compound  functional  remark  result
WSe2 doped to 10^17.1 cm⁻³ with niobium, grown at 1100 °C in 10^−3.5 bar of hydrogen with the anion chemical potential a fraction 0.3 of the way from the anion-poor to the anion-rich limit, and subsequently annealed at 425 °C  VASP (PBEsol with hybrid band edges)  -  log10 of the hole concentration in cm⁻³ 16.77; E_A − E_V 0.139 eV; log10 dopant solubility [cm^-3] 20.86; supersaturation of the dopant -1.66 eV
aluminum-doped 4H-SiC with a doping concentration of 10^20.4 cm⁻³, grown at 2200 °C, an anion share of 1 and a hydrogen pressure of 10^−1 bar  Ours   (r2SCAN)  hydrogen from H2 or its compound with the anion, whichever gives it the lower chemical potential  log10 of the hole concentration in cm⁻³ 20.40; E_A − E_V 0.160 eV; log10 of the compensating charge density in cm⁻³ 16.39; supersaturation of the dopant -0.253 eV